DFT results

At the r2SCAN level, monoclinic La₇Ru₄C₉ (C2/m) shows a mean Bader charge on lanthanum atoms of 1.56 e, a mean Bader charge on ruthenium atoms of -0.16 e and a mean Bader charge on carbon atoms of -1.14 e.
According to r²SCAN+rVV10, Cs3NaIn2Br6 (C2/m) has a mean Bader charge on cesium atoms of 0.83 e, a mean Bader charge on sodium atoms of 0.89 e, a mean Bader charge on indium atoms of 0.71 e and a mean Bader charge on bromine atoms of -0.80 e.
According to r²SCAN+rVV10, tetragonal Ra₄CaCl₁₀ (I4/m) has a mean Bader charge on radium atoms of 1.66 e, a mean Bader charge on calcium atoms of 1.67 e and a mean Bader charge on chlorine atoms of -0.83 e.
At the r2SCAN level, CaRuGa2 (Pnma) shows a mean Bader charge on calcium atoms of 1.35 e, a mean Bader charge on ruthenium atoms of -1.10 e and a mean Bader charge on gallium atoms of -0.13 e.
According to r2SCAN, tetragonal Pd₅GaP (P4/mmm) has a mean Bader charge on palladium atoms of -0.14 e, a mean Bader charge on gallium atoms of 0.68 e and a mean Bader charge on phosphorus atoms of 0.04 e.
At the r2SCAN level, Ta5P3 (Pnma) shows a mean Bader charge on tantalum atoms of 0.97 e and a mean Bader charge on phosphorus atoms of -1.62 e.
According to r²SCAN+rVV10, Tl2CuHgBr5 (Cmc21) has a mean Bader charge on thallium atoms of 0.69 e, a mean Bader charge on copper atoms of 0.54 e, a mean Bader charge on mercury atoms of 0.75 e and a mean Bader charge on bromine atoms of -0.53 e.
According to r2SCAN, Ni2Zn (P-3m1) has a mean Bader charge on nickel atoms of -0.13 e and a mean Bader charge on zinc atoms of 0.27 e.
According to r2SCAN, MoRhIr2 (Ama2) has a mean Bader charge on molybdenum atoms of 1.16 e, a mean Bader charge on rhodium atoms of -0.22 e and a mean Bader charge on iridium atoms of -0.47 e.
According to r2SCAN, Sr4Al3Si (Pmm2) has a mean Bader charge on strontium atoms of 1.30 e, a mean Bader charge on aluminum atoms of -0.97 e and a mean Bader charge on silicon atoms of -2.27 e.
According to r2SCAN, trigonal AgSbTeO₆ (P3̄1c) has a mean Bader charge on silver atoms of 0.80 e, a mean Bader charge on antimony atoms of 3.03 e, a mean Bader charge on tellurium atoms of 3.36 e and a mean Bader charge on oxygen atoms of -1.20 e.
According to r²SCAN+rVV10, C12H19NO6 (P21) has a mean Bader charge on carbon atoms of 0.42 e, a mean Bader charge on hydrogen atoms of 0.16 e, a mean Bader charge on oxygen atoms of -1.17 e and a mean Bader charge on nitrogen atoms of -1.09 e.
At the r2SCAN level, tetragonal Nb₃Mn₂Fe (P4/mmm) shows a mean Bader charge on niobium atoms of 0.73 e, a mean Bader charge on manganese atoms of -0.72 e and a mean Bader charge on iron atoms of -0.76 e.
According to r2SCAN, tetragonal SrAgF₄ (I4/mcm) has a mean Bader charge on silver atoms of 1.26 e, a mean Bader charge on strontium atoms of 1.73 e and a mean Bader charge on fluorine atoms of -0.75 e.
At the r2SCAN level, orthorhombic ScAu₂Al₄ (Pnma) shows a mean Bader charge on scandium atoms of 1.49 e, a mean Bader charge on gold atoms of -3.69 e and a mean Bader charge on aluminum atoms of 1.47 e.
According to r2SCAN, tetragonal Hf₄AlAs (I422) has a mean Bader charge on hafnium atoms of 0.71 e, a mean Bader charge on aluminum atoms of -0.79 e and a mean Bader charge on arsenic atoms of -2.07 e.
According to r²SCAN+rVV10, monoclinic Rb₂UO₂S₂ (C2/m) has a mean Bader charge on rubidium atoms of 0.84 e, a mean Bader charge on uranium atoms of 2.66 e, a mean Bader charge on oxygen atoms of -1.03 e and a mean Bader charge on sulfur atoms of -1.15 e.
According to r2SCAN, orthorhombic Sc₃Au₄Ge₂Si₂ (Immm) has a mean Bader charge on scandium atoms of 1.60 e, a mean Bader charge on gold atoms of -0.96 e, a mean Bader charge on germanium atoms of -0.81 e and a mean Bader charge on silicon atoms of 0.32 e.
At the r²SCAN+rVV10 level, rhombohedral Y₂MgTe₃ (R3̄c) shows a mean Bader charge on yttrium atoms of 1.57 e, a mean Bader charge on magnesium atoms of 1.54 e and a mean Bader charge on tellurium atoms of -1.56 e.
At the r2SCAN level, trigonal Sc₂Pt₄GaAl (P3̄m1) shows a mean Bader charge on scandium atoms of 1.72 e, a mean Bader charge on platinum atoms of -1.52 e, a mean Bader charge on gallium atoms of 0.64 e and a mean Bader charge on aluminum atoms of 1.98 e.
At the r2SCAN level, rhombohedral Pd₂PtBi₂ (R3̄m) shows a mean Bader charge on palladium atoms of -0.30 e, a mean Bader charge on platinum atoms of -0.70 e and a mean Bader charge on bismuth atoms of 0.65 e.
At the r²SCAN+rVV10 level, cubic SrLa₆Te₈ (Fm3̄m) shows a mean Bader charge on strontium atoms of 1.43 e, a mean Bader charge on lanthanum atoms of 1.58 e and a mean Bader charge on tellurium atoms of -1.37 e.
According to r2SCAN, AuGeSiP3 (Cm) has a mean Bader charge on gold atoms of -0.18 e, a mean Bader charge on germanium atoms of 0.75 e, a mean Bader charge on silicon atoms of 2.01 e and a mean Bader charge on phosphorus atoms of -0.86 e.
At the r²SCAN+rVV10 level, monoclinic C₁₆H₁₆BrNO₄ (Cc) shows a mean Bader charge on carbon atoms of 0.29 e, a mean Bader charge on hydrogen atoms of 0.09 e, a mean Bader charge on oxygen atoms of -1.18 e, a mean Bader charge on nitrogen atoms of -1.33 e and a mean Bader charge on bromine atoms of -0.09 e.
According to r²SCAN+U, triclinic Cu₂NiTaO₆ (P1) has a mean Bader charge on copper atoms of 1.32 e, a mean Bader charge on nickel atoms of 1.39 e, a mean Bader charge on tantalum atoms of 3.00 e and a mean Bader charge on oxygen atoms of -1.17 e.
At the r2SCAN level, Mg2CdO2(SO4) (P-1) shows a mean Bader charge on magnesium atoms of 1.77 e, a mean Bader charge on cadmium atoms of 1.28 e, a mean Bader charge on sulfur atoms of 4.11 e and a mean Bader charge on oxygen atoms of -1.49 e.
According to r2SCAN, BaPd3In (Imma) has a mean Bader charge on barium atoms of 1.32 e, a mean Bader charge on palladium atoms of -0.57 e and a mean Bader charge on indium atoms of 0.38 e.
According to r2SCAN, orthorhombic La₂MgGaS₅ (Cmc2₁) has a mean Bader charge on lanthanum atoms of 1.84 e, a mean Bader charge on magnesium atoms of 1.70 e, a mean Bader charge on gallium atoms of 1.17 e and a mean Bader charge on sulfur atoms of -1.31 e.
At the r2SCAN level, monoclinic La₂Mn₂C₃ (C2/m) shows a mean Bader charge on lanthanum atoms of 1.50 e, a mean Bader charge on manganese atoms of 0.82 e and a mean Bader charge on carbon atoms of -1.55 e.
According to r2SCAN, cubic MnAu₇ (Fm3̄m) has a mean Bader charge on manganese atoms of 1.07 e and a mean Bader charge on gold atoms of -0.15 e.
According to r2SCAN, hexagonal Gd₃MnAlS₇ (P6₃) has a mean Bader charge on gadolinium atoms of 1.97 e, a mean Bader charge on manganese atoms of 1.21 e, a mean Bader charge on aluminum atoms of 2.36 e and a mean Bader charge on sulfur atoms of -1.35 e.
According to r2SCAN, monoclinic Tl₃AgCr₄O₁₄ (C2/c) has a mean Bader charge on thallium atoms of 0.90 e, a mean Bader charge on silver atoms of 0.91 e, a mean Bader charge on chromium atoms of 2.17 e and a mean Bader charge on oxygen atoms of -0.88 e.